Crystal & Space group & Method & Result \\
\hline
PdNiTe & Pnma & DFT-r2SCAN & formation energy -0.10 eV/atom \\
ZnIr$_2$Ti & Fm$\bar{3}$m & DFT-r2SCAN & volume 14.1 Å³/atom \\
aluminum oxychloride & Pmmn & HSE06+D3 & magnetic moment 0.00 μB/atom \\
KGa3Ge & I4mm & DFT-r2SCAN & phonon-limited resistivity at 300 K along the best direction in r2SCAN 35.55 μΩ cm; ratio of the highest to the lowest resistivity by direction in r2SCAN 1.73; phonon-limited resistivity at 77 K by Ziman's formula in r2SCAN 7.85 μΩ cm; rise of the phonon-limited resistivity with temperature at 300 K in r2SCAN 0.35 % per K; Drude lifetime of the electrons at 300 K in r2SCAN 9.4 fs; plasma energy in r2SCAN 3.54 eV \\